Mg2Pt5Cu [I4/mmm] was studied in PET-OMAD-S (machine-learned potential), where its lowest q = 0 optical phonon frequency ν_opt (minus sign if imaginary) equals 79.23 cm^-1. Within r2SCAN+U, CoPO4 [Pca2_1] is found to have an effective valence band density of states (300 K) of 8.3e+20 cm⁻³, an energy offset ΔE to the next same-spin valence band of 0.00 eV and an energy separation between the spin-up and spin-down valence-band maxima of 0.03 eV.